Q: What does r2SCAN meta-GGA give for LuCo2Sn (Fm-3m)?
A: The crystal density is 10.59 g/cm3, the cohesive energy is 4.51 eV atom⁻¹ and the total DOS at the Fermi energy is 0.254 per eV per atom.

Task: estimate the r2SCAN+rVV10 result for KAl3SnP4 (P3m1).
Answer: crystal density 2.91 g/cm3, energy above the convex hull of competing phases 37 meV atom⁻¹ and cohesive energy 3.92 eV atom⁻¹

Q: What does HSE06 hybrid DFT give for Ca3PbSe4 (I4/mmm)?
A: The crystal density is 4.911 g/cm3, the mean NN distance is 2.986 angstrom, the lattice constant a is 6.018 angstrom and the lattice constant c is 24.02 angstrom.

Task: estimate the r2SCAN meta-GGA result for FeSi14H12 (P3).
Answer: crystal density 1.90 g/cm3, energy above the convex hull of competing phases 149 meV atom⁻¹ and cohesive energy 3.52 eV atom⁻¹

Q: What does r2SCAN meta-GGA give for Ba2PdAs (P21/m)?
A: The crystal density is 5.85 g/cm3, the cohesive energy is 3.69 eV atom⁻¹ and the total DOS at the Fermi energy is 0.659 per eV per atom.

Task: estimate the r2SCAN+U result for TiSn2O4 (P42/mbc).
Answer: crystal density 5.36 g/cm3 and energy above the convex hull of competing phases 23 meV atom⁻¹

Q: What does r2SCAN meta-GGA give for LaCoAl (C2/m)?
A: The crystal density is 6.172 g/cm3, the mean NN distance is 2.483 angstrom, the lattice constant a is 11.43 angstrom, the cell length b is 4.490 angstrom, the lattice constant c is 4.923 angstrom and the ∠(a, c) of the conventional cell is 106.7 degrees.

Task: estimate the r2SCAN+rVV10 result for a-HfScZrON (19.2 at.% Hf, 11.7 at.% Sc, 6.8 at.% Zr, 48 at.% O and 14.3 at.% N) (remark: a learned potential made the glass).
Answer: mass per unit volume 7.305 g/cm3, Young's modulus E 151.137 GPa, average cation coordination number 5.987, average bond length d_avg 2.127 angstrom and formation energy E_f -3.242 eV atom⁻¹

Q: What does r2SCAN meta-GGA give for W3Pb (P4/nmm)?
A: The crystal density is 16.26 g/cm3, the energy above the convex hull of competing phases is 53 meV atom⁻¹, the cohesive energy is 6.63 eV atom⁻¹ and the total DOS at the Fermi energy is 0.43 per eV per atom.

Task: estimate the r2SCAN meta-GGA result for ordered Hf1.5Ti1.5MoGa2 (C2/m).
Answer: crystal density 9.397 g/cm3, mean NN distance 2.750 angstrom, lattice constant a 8.807 angstrom, cell length b 6.938 angstrom, lattice constant c 6.993 angstrom and ∠(a, c) of the conventional cell 108.0 degrees

Q: What does r2SCAN meta-GGA give for TaNb5C6 (C2/m)?
A: The crystal density is 8.84 g/cm3, the energy above the convex hull of competing phases is 10 meV atom⁻¹, the cohesive energy is 7.80 eV atom⁻¹ and the total DOS at the Fermi energy is 0.33 per eV per atom.

Q: What does r2SCAN meta-GGA give for MgAl2SiN4 (P2_1)?
A: The crystal density is 3.21 g/cm3, the energy above the convex hull of competing phases is 43 meV atom⁻¹ and the cohesive energy is 5.55 eV atom⁻¹.

Q: What does r2SCAN+rVV10 give for Y4TaN5 (I4)?
A: The crystal density is 7.42 g/cm3, the energy above the convex hull of competing phases is 61 meV atom⁻¹, the cohesive energy is 6.82 eV atom⁻¹ and the total DOS at the Fermi energy is 0.22 per eV per atom.

Task: estimate the r2SCAN meta-GGA result for Ni3Pd4Cu (P4mm).
Answer: crystal density 10.65 g/cm3 and cohesive energy 4.30 eV atom⁻¹

Task: estimate the r2SCAN+rVV10 result for Ba4GaSb3O12 (R-3m).
Answer: crystal density 6.95 g/cm3, energy above the convex hull of competing phases 21 meV atom⁻¹, cohesive energy 5.09 eV atom⁻¹ and total DOS at the Fermi energy 0.02 per eV per atom

Task: estimate the r2SCAN+D3(BJ) result for AlTe (Fm-3m).
Answer: crystal density 5.266 g/cm3, mean NN distance 2.899 angstrom, lattice constant a 5.799 angstrom and shortest Al–X distance (X any atom) 2.899 angstrom

Q: What does r2SCAN meta-GGA give for ordered AuGaSe0.5S1.5 (C2)?
A: The crystal density is 6.56 g/cm3.

Q: What does r2SCAN meta-GGA give for ScHfTi (Ama2)?
A: The crystal density is 7.07 g/cm3, the cohesive energy is 4.97 eV atom⁻¹ and the total DOS at the Fermi energy is 0.815 per eV per atom.

Q: What does r2SCAN+U give for LuW15O48 (P1)?
A: The crystal density is 6.93 g/cm3, the energy above the convex hull of competing phases is 66 meV atom⁻¹ and the total DOS at the Fermi energy is 0.16 per eV per atom.

Task: estimate the r2SCAN meta-GGA result for RhBe2B (Pnma).
Answer: crystal density 6.27 g/cm3, energy above the convex hull of competing phases 82 meV atom⁻¹, cohesive energy 5.18 eV atom⁻¹ and total DOS at the Fermi energy 0.19 per eV per atom

Task: estimate the r2SCAN+rVV10 result for Rb5AsS4Br2 (Amm2).
Answer: crystal density 3.04 g/cm3, energy above the convex hull of competing phases 69 meV atom⁻¹ and cohesive energy 3.16 eV atom⁻¹

Task: estimate the r2SCAN+U result for potassium monoferrite (Cc).
Answer: crystal density 3.34 g/cm3 and energy above the convex hull of competing phases -53 meV atom⁻¹

Task: estimate the r2SCAN+rVV10 result for LaGaSi (I4_1md).
Answer: crystal density 5.90 g/cm3, energy above the convex hull of competing phases -16 meV atom⁻¹, cohesive energy 4.85 eV atom⁻¹ and total DOS at the Fermi energy 0.24 per eV per atom

Q: What does r2SCAN meta-GGA give for LuCu6In6 (Immm)?
A: The crystal density is 9.23 g/cm3, the energy above the convex hull of competing phases is 24 meV atom⁻¹, the cohesive energy is 3.40 eV atom⁻¹ and the total DOS at the Fermi energy is 0.24 per eV per atom.

Task: estimate the r2SCAN meta-GGA result for RuSb (Pnma).
Answer: crystal density 10.00 g/cm3, energy above the convex hull of competing phases 65 meV atom⁻¹, cohesive energy 4.57 eV atom⁻¹ and total DOS at the Fermi energy 0.94 per eV per atom

Task: estimate the r2SCAN+rVV10 result for ZnAlON (Pca2_1).
Answer: crystal density 4.64 g/cm3, energy above the convex hull of competing phases 9 meV atom⁻¹ and cohesive energy 4.99 eV atom⁻¹

Task: estimate the r2SCAN+rVV10 result for Mg2MnN2 (Ibca).
Answer: crystal density 3.67 g/cm3, energy above the convex hull of competing phases 62 meV atom⁻¹ and cohesive energy 4.14 eV atom⁻¹

Q: What does r2SCAN+U give for ZnMoO2 (R-3m)?
A: The crystal density is 5.97 g/cm3, the energy above the convex hull of competing phases is 293 meV atom⁻¹ and the total DOS at the Fermi energy is 0.15 per eV per atom.

Task: estimate the r2SCAN meta-GGA result for Ni–Ta metallic glass (57 at.% Ni and 43 at.% Ta) (remark: a learned potential made the glass).
Answer: volumetric mass density 13.4 g/cm3

Q: What does a learned potential give for a-Ga–Ge–S (8 at.% Ga, 8 at.% Ge and 84 at.% S)?
A: The density (d) is 2.344 g/cm3, the number density of atoms is 36.845 atoms/nm³ and the mean coordination number (MCN) is 2.340.

Q: What does r2SCAN+rVV10 give for a-Si–Se (29 at.% Si and 71 at.% Se) (remark: a learned potential made the glass)?
A: The mass per unit volume is 3.391 g/cm3, the Young's modulus E is 12.574 GPa, the average CN is 2.590, the average bond length d_avg is 2.299 angstrom and the formation energy E_f is -0.346 eV atom⁻¹.

Q: What does r2SCAN meta-GGA give for MgCuNiIn (F-43m)?
A: The crystal density is 7.269 g/cm3, the mean NN distance is 2.687 angstrom, the lattice constant a is 6.204 angstrom and the average distance from the Cu site to its 8 nearest neighbors is 2.687 angstrom.